Calculated properties

According to r2SCAN+rVV10, cubic potassium (100)/orthorhombic GeAsSe (001) has a shortest distance across of 3.22 Å and an interface dipole of -2.03 eV.
According to r2SCAN+rVV10, Fd-3m MgAl2O4(100) on I-4 Cu2ZnSnSe4(001), fit 2 has a shortest distance across of 1.99 Å.
According to r2SCAN+rVV10, cubic niobium (110)/orthorhombic osmium diphosphide (101) has a shortest distance across of 2.43 Å and an interface dipole of -0.133 eV.
According to r2SCAN+rVV10, hexagonal niobium digermanide (10-10)/trigonal AgScSe2 (10-10) has a shortest distance across of 2.50 Å and an interface dipole of -1.10 eV.
At the r2SCAN+rVV10 level, cubic silver (111)/monoclinic calcium dialuminate (11-1) shows a shortest distance across of 2.29 Å.
According to r2SCAN+rVV10, tetragonal copper indium telluride (001)/tetragonal InGaSb2 (001) [zincblende (100)], fit 3 has a shortest distance across of 2.53 Å.
At the r2SCAN+rVV10 level, cubic nickel monoaluminide (110)/tetragonal bismuth oxytelluride (103) shows a shortest distance across of 1.85 Å.
According to r2SCAN+rVV10, monoclinic Ni3Sn4 (100)/trigonal CaZn2As2 (10-11) has a shortest distance across of 2.34 Å.